{"formula": "AuPdW", "sg": "P4/nmm, #129", "xc": "DFT-r2SCAN", "average Bader volume of W [Å3]": 15.2, "average Bader volume of Pd [Å3]": 15.3, "average Bader volume of Au [Å3]": 17.6}
{"formula": "Co2Zn2B", "sg": "P4/mbm", "xc": "DFT-r2SCAN", "average Bader volume of Co [Å3]": 11.2, "average Bader volume of Zn [Å3]": 11.8, "average Bader volume of B [Å3]": 9.2}
{"formula": "PtSnTb", "sg": "P-62m, #189", "xc": "DFT-r2SCAN", "average Bader volume of Tb [Å3]": 16.7, "average Bader volume of Pt [Å3]": 26.3, "average Bader volume of Sn [Å3]": 22.1}
{"formula": "PtRhSi₄Y₂", "sg": "Amm2, #38", "xc": "DFT-r2SCAN", "average Bader volume of Y [Å3]": 15.3, "average Bader volume of Rh [Å3]": 21.6, "average Bader volume of Pt [Å3]": 25.5, "average Bader volume of Si [Å3]": 16.3}
{"formula": "Au₂SrZn₃", "sg": "C2/m, #12", "xc": "DFT-r2SCAN", "average Bader volume of Sr [Å3]": 20.2, "average Bader volume of Au [Å3]": 28.5, "average Bader volume of Zn [Å3]": 15.4}
{"formula": "Al₁₁CaMn", "sg": "C2/m, #12", "xc": "DFT-r2SCAN", "average Bader volume of Ca [Å3]": 13.9, "average Bader volume of Mn [Å3]": 19.3, "average Bader volume of Al [Å3]": 17.0}
{"formula": "As₄S₃Sc₈", "sg": "C2/m, #12", "xc": "DFT-r2SCAN", "average Bader volume of Sc [Å3]": 13.1, "average Bader volume of As [Å3]": 29.6, "average Bader volume of S [Å3]": 26.3}
{"formula": "ZrO(SO4)", "sg": "Pnma", "xc": "DFT-r2SCAN", "average Bader volume of Zr [Å3]": 10.5, "average Bader volume of S [Å3]": 3.4, "average Bader volume of O [Å3]": 17.2}
{"formula": "Pd₂TiV₅", "sg": "P-4m2, #115", "xc": "DFT-r2SCAN", "average Bader volume of Ti [Å3]": 10.4, "average Bader volume of V [Å3]": 12.2, "average Bader volume of Pd [Å3]": 21.0}
{"formula": "DyPt4In4", "sg": "P63/mmc", "xc": "DFT-r2SCAN", "average Bader volume of Dy [Å3]": 15.5, "average Bader volume of Pt [Å3]": 23.1, "average Bader volume of In [Å3]": 18.2}
{"formula": "Al₂Np", "sg": "Fd-3m, #227", "xc": "DFT-r2SCAN", "average Bader volume of Np [Å3]": 23.5, "average Bader volume of Al [Å3]": 18.6}
{"formula": "Co₁₇H₃Y₂", "sg": "R-3m, #166", "xc": "DFT-r2SCAN", "average Bader volume of Y [Å3]": 13.9, "average Bader volume of Co [Å3]": 11.9, "average Bader volume of H [Å3]": 4.0}